Cs3RhF6 (space group Fm-3m) by PET-MAD-S 1.6 (machine-learned potential) => volume of the unit cell 854.7 Å³, number of atoms in the cell 40
Sc3SbSe2 (space group C2/c) by PBEsol => volume of the unit cell 509.0 Å³, number of formula units Z 4
Ge2Sn (space group Imm2) by r2SCAN => unit-cell volume (Z = 4) 320.6 Å³, volume per atom 26.71 Å³
La2NiCuGe2 (space group P-6m2) by r²SCAN+rVV10 => cell volume 128.6 Å³, number of formula units Z 1
BaCd2P2 (space group P-3m1) by MACE-MPA-0 (machine-learned potential) => cell volume V 130.9 Å³, number of formula units Z 1, volume per atom 26.18 Å³
Ba2SnO4 (space group P2_1/m) by r2SCAN => unit cell volume 283.4 Å³, number of formula units Z 2, volume per atom 20.24 Å³
In3GaN4 (space group P-43m) by HSE06 => unit cell volume 114.8 Å³, number of formula units Z 1
cotunnite-type ThS2 by PET-OMATPES (a learned potential that was trained on r²SCAN), at its own relaxed structure and not DFT's => unit-cell volume (Z = 4) 271.1 Å³
CdIn2GeO6 (space group P-6m2) by PBE => unit cell volume 137.2 Å³, number of atoms in the cell 10
CuFeO2 (space group Pc) by r²SCAN+U => unit cell volume (8 atoms) 110.5 Å³, volume per atom 13.81 Å³
ordered Ta0.5Nb0.5Ag (space group P4/mmm) by PBE => unit cell volume (4 atoms) 70.64 Å³
Tb2Fe14Ga3C2 (space group C2/m) by r2SCAN => unit cell volume 552.7 Å³, number of formula units Z 2, volume per atom 13.16 Å³
MnNiAl (space group P63/mmc) by PBE => cell volume (Z = 2) 76.01 Å³, volume per atom 12.67 Å³
URe2 (space group Fd-3m) by PBEsol => volume of the unit cell 423.9 Å³, number of formula units Z 8, volume per atom 17.66 Å³
Y3ScGa4 (space group Im-3m) by PBEsol => unit cell volume (16 atoms) 336.0 Å³
Ta2W6NbMo (space group Amm2) by PET-MAD-S 1.6 (machine-learned potential) => unit cell volume 329.4 Å³, number of formula units Z 2
Zr4SnSiC2 (space group P-6m2) by r2SCAN => unit cell volume 137.1 Å³, number of formula units Z 1, volume per atom 17.14 Å³
BiSb5Te9 (space group Cm) by r²SCAN+D3(BJ) => volume of the unit cell 993.1 Å³, number of formula units Z 2
ordered HfS1.5Se0.5 (space group P-3m1) by rev-vdW-DF2 => unit-cell volume 276.4 Å³, number of atoms in the cell 12, volume per atom 23.03 Å³
MnCo2Ir (space group P4mm) by r2SCAN => volume of the unit cell 198.7 Å³, number of formula units Z 4
ZrTiPd2Cu2In2 (space group P-4m2) by MACE-MPA-0 (machine-learned potential) => conventional cell volume 134.7 Å³, number of formula units Z 1
double perovskite Sr2YbSbO6 by r2SCAN => volume of the unit cell (Z = 2) 276.0 Å³
Mg4Ta6O19 (space group I23) by r²SCAN+rVV10 => conventional cell volume (Z = 2) 683.8 Å³
B1 BaO by r2SCAN => unit cell volume 170.5 Å³, number of formula units Z 4